DFT results

When BaCaO8W2 (I-4) is calculated with DFT-r2SCAN, the unit-cell volume is 358.8 Å³ and the number of formula units Z is 2. When AlNbO4 (P-4m2) is calculated with DFT-PBE, the cell volume (6 atoms) is 60.62 Å³. When Cl3RbSr (R-3) is calculated with DFT-HSE06, the unit cell volume (hexagonal axes) is 1108 Å³, the number of formula units Z is 6 and the volume per atom is 36.93 Å³. When wurtzite CdSe (P63mc) is calculated with PET-MAD-S 1.6 (machine-learned potential), the unit cell volume (Z = 2) is 115.4 Å³ and the volume per atom is 28.84 Å³.